SnAlCu [F-43m, no. 216] by DFT (PBEsol) => E_form -0.08 eV/atom
Sn4CaSe6 [Cmm2, no. 35] by hybrid DFT (HSE06) (remark: doubtful: it includes the strain energy of another functional's geometry) => E_form -0.62 eV/atom
NaCl-type BiTb by r2SCAN+rVV10 => reflectivity (450 nm) 41 %, reflectivity (550 nm) 41 %, reflectivity (633 nm) 41 %, reflectivity (650 nm) 41 %
AlCo2Si2 [P-3m1, no. 164], (0001) biaxial strain, ε = +2% by DFT-LDA => mean density of states in a window of roughly ±0.2 eV centred on EF 0.311 states/eV per atom, strain energy per atom 11.04 meV per atom, ⟨σ∥⟩ (tension positive) 7.288 GPa
EuTc2O8 [P-3m1] by hybrid DFT (HSE06) => theoretical smallest direct band-gap energy Eg,dir 0.45 eV
ZnSc2GeO6 [R3, no. 146], [11-20], [1-100] shear strain component = +1.8% by DFT (PBEsol) => lowest zone-center optical phonon frequency (negative if imaginary) 101.8 1/cm, mean high-frequency relative permittivity 4.712, long-wavelength refractive index n∞ averaged over polarisation directions 2.171
SrCl4 [P-1, no. 2], (100) surface plane, 15.3 Å thick by PBEsol+D3(BJ) => VBM depth below vacuum 7.26 eV
Be2GeSiAs4 [I-4, no. 82], phosphorus replacing silicon, under the most favorable growth conditions for the defect by r2SCAN with HSE06 band edges => ΔEf(q = +1) with the Fermi energy at the VBM 0.32 eV, ΔEf(q = 0) with the Fermi energy at the VBM 1.54 eV
CaTi2TeO8 [C2/m] by DFT (r2SCAN) => number of 3d electrons per titanium atom in filled states 2.0, titanium 3d band centre (filled states only, valence band top at zero) -3.21 eV, number of 5s electrons per tellurium atom in filled states 0.6, tellurium 5s band centre (filled states only, valence band top at zero) -9.67 eV, number of 5p electrons per tellurium atom in filled states 1.2, tellurium 5p band centre (filled states only, valence band top at zero) -5.81 eV
Na2LuCO7P [P21/m, no. 11] by DFT (r2SCAN) => formation energy relative to the convex hull 40 meV per atom, cohesion energy 5.64 eV/atom, mass density 3.87 g cm⁻³
Zn6CuZr2 [P6/mmm, no. 191], in the Zr2AgZn6 lattice by DFT (PBEsol) => mean density of states in a window of roughly ±0.2 eV centred on EF 0.485 states/eV per atom
CdNaKTe2 [I-4m2, no. 119] by vdW-DF3-opt1 => E_form -0.79 eV/atom